Calculated properties

- Si$_6$P (Pnma, #62): DFT (r2SCAN) volume of the unit cell 545.7 Å³, number of atoms in the cell 28
- samarium europium nickel carbide (Sm$_4$EuNi$_3$C) (Cmcm, #63): DFT (r2SCAN) volume of the unit cell (36 atoms) 801.0 Å³, volume per atom 22.25 Å³
- ordered Ga$_{0.25}$Al$_{0.75}$N (Pm, #6): r2SCANh volume of the unit cell 84.64 Å³, number of atoms in the cell 8, volume per atom 10.58 Å³
- Ho-In compound Ho$_4$In$_3$ (R$\bar{3}$, #148): r2SCAN+rVV10 volume of the unit cell (hexagonal axes) 1102 Å³, number of atoms in the cell 42
- DyPt4In4 (P63/mmc): DFT (r2SCAN) volume of the unit cell (18 atoms) 361.4 Å³, volume per atom 20.08 Å³
- β-SrBr$_2$ (Fm$\bar{3}$m, #225): PET-OMAD-S (machine-learned potential) volume of the unit cell 389.8 Å³, number of atoms in the cell 12, volume per atom 32.48 Å³
- SnWS2Te2 (P3m1): rev-vdW-DF2 volume of the unit cell (Z = 1) 141.5 Å³
- Ti3Ru6AlSi2 (Immm): DFT (r2SCAN) volume of the unit cell (24 atoms) 322.8 Å³
- Al$_3$P$_2$As (P3m1, #156): DFT (PBEsol) volume of the unit cell 127.5 Å³, number of formula units Z 1, volume per atom 21.26 Å³
- titanium mercury carbide (Ti$_5$Hg$_2$C$_3$) (R$\bar{3}$m, #166): DFT (PBEsol) volume of the unit cell (hexagonal axes, Z = 3) 404.1 Å³
- Co-Cu-Al compound Co$_2$Cu$_3$Al$_2$ (C2/m, #12): DFT (r2SCAN) volume of the unit cell (14 atoms) 162.6 Å³
- Hf-Zr compound HfZr (P$\bar{6}$m2, #187): DFT (r2SCAN) volume of the unit cell 45.84 Å³, number of formula units Z 1
- silver zinc oxide (Ag$_2$ZnO$_4$) (Fd$\bar{3}$m, #227): DFT (PBEsol) volume of the unit cell (56 atoms) 686.7 Å³
- Lu-Ni-In compound LuNi$_2$In$_4$ (Pnma, #62): DFT (PBE) volume of the unit cell 553.8 Å³, number of atoms in the cell 28, volume per atom 19.78 Å³
- magnesium scandium hafnium oxide (MgSc$_2$HfO$_6$) (R3, #146): DFT (r2SCAN) volume of the unit cell (hexagonal axes, Z = 3) 347.3 Å³
- lithium tungsten fluoride (Li$_2$WF$_6$) (P312, #149): DFT (PBEsol) volume of the unit cell 99.79 Å³, number of formula units Z 1
- lanthanum rhodium silicide (LaRhSi$_3$) (I4mm, #107): DFT (r2SCAN) volume of the unit cell 180.1 Å³, number of formula units Z 2, volume per atom 18.01 Å³
- MgO (F-43m): rSCAN volume of the unit cell 94.85 Å³, number of formula units Z 4
- In3GaSe4 (P3m1): PBE+D3(BJ) volume of the unit cell 225.7 Å³, number of formula units Z 1
- indium aluminum antimonide (InAlSb$_2$) (Pmm2, #25): DFT-LDA volume of the unit cell 371.1 Å³, number of formula units Z 3
- ordered Hg$_{0.2}$Cd$_{0.8}$O (I4/m, #87): DFT (r2SCAN) volume of the unit cell (20 atoms) 266.0 Å³
- Co2Ru4Ge2Si (Amm2): hybrid DFT (HSE06) (remark: doubtful: the cell isn't fully relaxed) volume of the unit cell (Z = 2) 240.3 Å³
- aluminum gallium phosphide (AlGaP$_2$) (P$\bar{4}$m2, #115): PBE+D3 volume of the unit cell 82.38 Å³, number of formula units Z 1, volume per atom 20.60 Å³
- cubic perovskite RuCaO$_3$: DFT (r2SCAN) volume of the unit cell (5 atoms) 58.89 Å³